| Crystal | Symmetry | Case | Theory | Result |
|---|---|---|---|---|
| WMo3Se8 | P-6m2 | - | r2SCAN+rVV10 | phonon cut-off frequency ν_max 355 1/cm; average phonon frequency 201 1/cm; Debye temperature from the mean phonon frequency 385 K; largest phonon band gap 0 1/cm; zero-point vibrational energy 37.3 meV per atom; constant-volume specific heat capacity at 298 K 0.249 kJ/(kg K) |
| Sr2MnHfSe5 | Cmc21 | - | r2SCAN+rVV10 | hole effective mass along [001] 1.0 m_0; hole effective mass along b 2.1 m_0; a-axis hole effective mass 6.5 m_0 |
| ZrVIr | Imma | - | PET-OMat-S (machine-learned potential) | lowest zone-center optical phonon frequency (negative if imaginary) 108.4 1/cm |
| Ni3Ge2S2 | R-3m | - | DFT (r2SCAN) | CIELAB lightness L* 76; CIELAB red-green coordinate a* 1; CIELAB b* 3; C* 4 |
| calcite-type cobalt carbonate | - | - | DFT (r2SCAN) | magnetic moment per atom 0.00 μB per atom |
| Hf2TiS6 | C2/m | at a temperature of 300 K | r2SCAN+rVV10 | median heat-carrier speed in the most thermally conductive direction 2.2 km/s; median relaxation time τ of the heat carriers in the direction of maximum thermal conductivity 9.4 ps |
| UFe2P2 | I4/mmm | - | DFT (r2SCAN) | bulk modulus 138 GPa |
| Ti2Mo | I4/mmm | - | DFT (r2SCAN) | CIELAB lightness L* 80; CIELAB red-green coordinate a* 1; CIELAB b* 2; C* 2 |